V3Zn3C in Fd-3m was studied in r2SCAN, where its L* (CIELAB colour) equals 75, its color coordinate a* equals 3, its CIELAB b* equals -3 and its CIE 1976 a,b chroma equals 5.